Computed values

Calculations on a Sn atom occupying an In lattice site in InF3 (indium fluoride) (space group R-3c) (at the allowed chemical potentials that minimize its formation energy) with r2SCAN with HSE06 band edges (remark: further charges may be stable) yield a formation energy with the Fermi level at midgap of -1.67 eV.
Calculations on Sb vacancy in InAl3Sb4 (space group P-43m) (in the growth that favours it most) with r2SCAN+rVV10 with HSE06 band edges (remark: further charges may be stable) yield a formation energy with the Fermi level at midgap of 2.87 eV.
With r2SCAN+rVV10 with HSE06 band edges, we obtain for an Y atom occupying a Th lattice site in ThSrBr6 (space group Pmma) (at the allowed chemical potentials that minimize its formation energy) (remark: further charges may be stable) a formation energy with the Fermi level at midgap of 0.43 eV.
With r2SCAN with HSE06 band edges, we obtain for a Li atom occupying a Mg lattice site in TiMg3SrN4 (space group I41/a) (16f site at (0.02, 0.41, 0.56), most favorable growth conditions for the defect) (remark: further charges may be stable) a formation energy with the Fermi level at midgap of 0.55 eV.